First-principles data

| compound | space group | case | method | remark | result |
|---|---|---|---|---|---|
| orthorhombic BaTb2O4 | Pnma | - | HSE06 | 4f levels left out | computed E_g (direct) 4.72 eV |
| monoclinic Ni2Pt2Cu3 | C2/m | - | r2SCAN | metallic, and in good metals electrons carry most of the heat | K/G 2.85; longitudinal sound velocity 4.72 km/s; shear sound velocity 2.31 km/s; Debye sound velocity v_D 2.59 km/s; Debye characteristic temperature 333 K; minimum lattice thermal conductivity 0.97 W m-1 K-1 |
| tetragonal ThMn2Ge2 | I4/mmm | - | r2SCAN | - | volumetric mass density 8.57 g/cc; energy relative to competing phases -125 meV/atom; cohesive energy 4.63 eV/atom; N(E_F) 0.26 per eV per atom |
| orthorhombic ZrAgZnIn | Pmmm | - | r2SCAN | - | NN Ag–In separation 2.97 Å; NN Zr–Zn separation 2.97 Å |
| orthorhombic MnMoTeO6 | P21212 | scheme: MBD-FI, parts: layers | HSE06+TS (on r2SCAN+U+rVV10's structures) | - | E_exf (HSE06+TS) 32.6 meV/Å² |
| monoclinic Li3TbSc2Se6 | C2/m | - | r2SCAN shifted to the HSE06 gap | - | RI (λ = 589 nm, ⊥ ab plane) 2.64; n (E ∥ b, λ = 589 nm) 2.87; refractive index n along [100] at λ = 589 nm 2.87 |
| triclinic C6H18N4O7S2 | P-1 | - | r2SCAN+rVV10 | - | conduction-band effective mass 10.00 m₀ |
| cubic Tl2Ta2Si3O12 | P213 | - | HSE06 | - | computed E_g (direct) 5.51 eV; computed band gap with SOC 5.30 eV |
| tetragonal YMnSi | P4/nmm | Mn–Si antisite pair, charge: 0 | r2SCAN | - | total energy change on exchanging the positions of two nearby atoms 2.83 eV |
| IrGaGe | F-43m | - | LDA | - | lowest optical-branch frequency at the BZ center (negative for an imaginary mode) 168.6 cm^-1 |
| orthorhombic YCuSnTe3 | Pnma | - | r2SCAN+rVV10 | - | ΔE_f -0.77 eV/atom |
| orthorhombic Ge3Pb2C3 | Fmm2 | - | MACE-MPA-0 (machine-learned potential) | - | lowest optical-branch frequency at the BZ center (negative for an imaginary mode) 62.44 cm^-1 |
| K4P3 | Cmcm | - | r2SCAN + SOC | The undoped crystal's own electrons and holes change the coefficient by 10 μV/K or more up to 10²¹ per cm³ at 300 K, up to 10²¹ at 600 K and up to 10²¹ at 900 K, and the second set's often at heavier doping and lower temperature too. Those values, of which some even have their sign reversed, hang on the overlap, and on giving electrons and holes the same relaxation time. r2SCAN can close a real gap. HSE06 gives these bands no gap | S (undoped, τ ∝ 1/DOS, 300 K) -9 uV/K; S (undoped, τ ∝ 1/DOS, 600 K) -8 uV/K; S (undoped, τ ∝ 1/DOS, 900 K) -2 uV/K |
| HfTi2IrAu2Al3 | Amm2 | - | r2SCAN | - | C44 50.5 GPa; C55 101 GPa; C66 90.9 GPa |
| GaNbO4 | C2/m | Ga vacancy | HSE06 | - | (+1/+2) thermodynamic transition level above the valence band edge 1.08 eV; (+1/+2) thermodynamic transition level below the conduction band edge 4.04 eV |
| orthorhombic CaZnOS | Cmc21 | T = 300 K | r2SCAN | - | 100 × F_cubic/F_harmonic at classical thermal displacements 21; 4ph percentage of the scattering rate of heat-carrying modes 6; coherence contribution to lattice thermal conductivity in percent 2 |